Calculated properties

monoclinic La6CP2S3 (space group C2/m) by r2SCAN+rVV10 -> density of electronic states at ε_F 0.31 per eV per atom
monoclinic BiWO4 (space group C2/m) by r2SCAN+U -> net magnetic moment μ 0.00 μB per atom
orthorhombic CaYAgSe2S (space group Cmcm) by r2SCAN -> modulus of the sulfur nuclear quadrupole coupling e²Qq/h 6.29 MHz, position of the highest-frequency peak in the sulfur NQR spectrum 3.26 MHz
tetragonal ordered Na0.5Li1.5O (space group P4/nmm) by r2SCAN -> bulk elastic modulus 78 GPa